DFT results

1. AlFeCuO₄ (C222₁): r2SCAN+U enthalpy of formation -2.0 eV/atom